Simulation summary

Cu3Ta2 (P4/nmm) was studied in GGA-PBEsol, where its unit cell dimension a equals 2.765 Å, its c-axis length equals 18.27 Å, its density ρ equals 13.14 g cm⁻³ and its average nearest-neighbour interatomic distance equals 2.580 Å.